First-principles data

r²SCAN gives ZnCo₃Ti₄ [Pmmm] a ⟨q_Bader⟩(Ti) of 1.28 e, a ⟨q_Bader⟩(Co) of -1.35 e and a ⟨q_Bader⟩(Zn) of -1.06 e.
r2SCAN+SOC predicts that alpha-NbO₂ (remark: The undoped crystal's own electrons and holes change the coefficient by 10 μV/K or more up to 10¹⁹ per cm³ at 600 K and up to 10²⁰ at 900 K, and the second set's often at heavier doping and lower temperature too. Those values, of which some even have their sign reversed, hang on the gap, and on giving electrons and holes the same relaxation time. r2SCAN usually makes a gap too narrow. HSE06 gives these bands a gap of 1.49 eV; The holes are so heavy that they may hop rather than move in bands, which the calculation assumes) has an undoped Seebeck coefficient at 600 K of -313 μV K⁻¹ and an undoped Seebeck coefficient at 900 K of -212 μV K⁻¹.
r²SCAN predicts that TaTiGe [P-62m] has a C11 of 291 GPa, a C12 of 116 GPa, a C13 of 138 GPa, a C33 of 257 GPa and a C44 of 108 GPa.
HSE gives MgCu₂SiSeS₃ [Pmn2₁] a calculated direct band gap of 2.77 eV.
r²SCAN gives RuTmSi [Pnma] a nearest-neighbour Ru–Si distance of 2.44 angstrom and a nearest-neighbour Tm–Ru distance of 2.89 angstrom.
r2SCAN+rVV10 predicts that RbLiNp2Se4 [Cmcm] has a hole effective mass along a of 0.11 m_e and a hole mass along the b-axis of 29 m_e.
GGA-PBEsol gives EuPb3 [Pm-3m] a Drude plasma frequency for carriers of each spin separately of 2.6 eV, a DOS at EF per spin channel of 0.18 per eV per atom, a λe-ph (spin-up and spin-down carriers, each) of 0.22 and a λtr (each spin) of 0.23.
r²SCAN predicts that AuNiZr₂ [Pmc2₁] has a D(E) averaged from about 0.2 eV below to about 0.2 eV above EF of 0.898 states/eV per atom.